First-principles data

r2SCAN run on BiCaBa2O5 (Cmc2_1, #36) finished: calculated electronic band gap = 0.00 eV